DFT results

Y3HfZr2N6 [C2/m] by r2SCAN => 450 nm reflectance 6 %, 550 nm reflectance 61 %, 633 nm reflectance 82 %, 650 nm reflectance 84 %
Zr3AgO [Pm-3m] by r2SCAN => 450 nm reflectance 56 %, 550 nm reflectance 55 %, 633 nm reflectance 52 %, 650 nm reflectance 52 %
In4Se3S2 [C2/m] by r2SCAN+rVV10 => 450 nm reflectance 31 %, 550 nm reflectance 23 %, 633 nm reflectance 15 %, 650 nm reflectance 14 %
MgZnGa2 [Cmcm] by r2SCAN => 450 nm reflectance 79 %, 550 nm reflectance 76 %, 633 nm reflectance 73 %, 650 nm reflectance 72 %
Nb10Ge7 [P-31m] by r2SCAN => 450 nm reflectance 48 %, 550 nm reflectance 50 %, 633 nm reflectance 54 %, 650 nm reflectance 55 %
LaY2Ga [P4/mmm] by r2SCAN => 450 nm reflectance 60 %, 550 nm reflectance 53 %, 633 nm reflectance 56 %, 650 nm reflectance 57 %
Ba2Mg6Ag3 [P-62m] by r2SCAN => 450 nm reflectance 75 %, 550 nm reflectance 72 %, 633 nm reflectance 75 %, 650 nm reflectance 77 %
WRuIr2 [Ama2] by r2SCAN => 450 nm reflectance 62 %, 550 nm reflectance 60 %, 633 nm reflectance 57 %, 650 nm reflectance 58 %
Hf2TaInC2 [P63/mmc] by r2SCAN => 450 nm reflectance 47 %, 550 nm reflectance 55 %, 633 nm reflectance 54 %, 650 nm reflectance 54 %
PtAgAu4 [Cmc21] by r2SCAN => 450 nm reflectance 55 %, 550 nm reflectance 61 %, 633 nm reflectance 65 %, 650 nm reflectance 67 %
Ir4ZnAl3 [Pmmm] by r2SCAN => 450 nm reflectance 42 %, 550 nm reflectance 44 %, 633 nm reflectance 46 %, 650 nm reflectance 46 %
CaHfCu10 [Pmmm] by r2SCAN => 450 nm reflectance 53 %, 550 nm reflectance 61 %, 633 nm reflectance 67 %, 650 nm reflectance 68 %
Ag2ZnBi [P4/mmm] by r2SCAN => 450 nm reflectance 76 %, 550 nm reflectance 73 %, 633 nm reflectance 71 %, 650 nm reflectance 73 %
Ti4CO [I41md] by r2SCAN => 450 nm reflectance 46 %, 550 nm reflectance 50 %, 633 nm reflectance 51 %, 650 nm reflectance 50 %
BaSrAuGe3 [Fmmm] by r2SCAN => 450 nm reflectance 40 %, 550 nm reflectance 45 %, 633 nm reflectance 45 %, 650 nm reflectance 44 %
Ca4PdAl3 [Pmm2] by r2SCAN => 450 nm reflectance 61 %, 550 nm reflectance 60 %, 633 nm reflectance 62 %, 650 nm reflectance 63 %